Calculated properties

According to HSE06, a vacancy on the F sublattice in barium indium gallium fluoride (BaInGaF6) (P3m1) (3d site at (0.51, 0.49, 0.9)) has a transition level above valence band (+1/-1) of 2.51 eV and a transition level below conduction band (+1/-1) of 2.30 eV.
At the r²SCAN with HSE06 band edges level, a vacancy on the Mg sublattice in ordered MgSiAs0.5P1.5 (C2) shows a transition level above valence band (-1/-2) of 0.96 eV and a transition level below conduction band (-1/-2) of 0.97 eV.